DFT results

| crystal | symmetry | functional | result |
|---|---|---|---|
| rhombohedral Mg2CdSnS4 | R3m, No. 160 | DFT (PBEsol) | cell volume (hexagonal axes) 471.4 Å³; number of formula units Z 3; volume per atom 19.64 Å³ |
| hexagonal close-packed Os | - | r2SCAN meta-GGA | unit cell volume 28.09 Å³; number of atoms in the cell 2; volume per atom 14.04 Å³ |
| In4PAs3 | R3m | DFT-LDA | conventional cell volume (hexagonal axes) 652.1 Å³; number of formula units Z 3 |
| KAg3Se2 | C2/m | DFT (PBEsol) | cell volume (Z = 4) 553.8 Å³; volume per atom 23.08 Å³ |